Within DFT (PBEsol), HfZr5N6 in #12 is found to have a cell volume of 281.5 Å³ and a number of atoms in the cell of 24.